With phonons at Γ and the response to a field (r²SCAN+rVV10), we obtain for CuCdGaS3 (Cm, monoclinic) a static permittivity entered in the AMSET transport calculation of 10.1 and an effective polar optical phonon energy of 35 meV.
With phonons at Γ and the response to a field (r²SCAN+rVV10), we obtain for BaAu2SnS4 (I222) a static permittivity entered in the AMSET transport calculation of 11.6 and an effective polar optical phonon energy of 14 meV.
Calculations on KSnSb (P63mc, hexagonal) (temperature: 600, carriers: electrons, doping: 19) with phonons at Γ and the response to a field (r²SCAN+rVV10) yield a static permittivity entered in the AMSET transport calculation of 11.9 and an effective polar optical phonon energy of 17 meV.
With phonons at Γ and the response to a field (r²SCAN), we obtain for germanium dioxide (Pa-3, cubic) (temperature: 300, bands: hse06, carriers: electrons, doping: 19) a static permittivity entered in the AMSET transport calculation of 17.8 and an effective polar optical phonon energy of 78 meV.
Calculations on PbSc2Te4 (C2/m, monoclinic) with phonons at Γ and the response to a field (r²SCAN+rVV10) yield a static permittivity entered in the AMSET transport calculation of 28.3 and an effective polar optical phonon energy of 19 meV.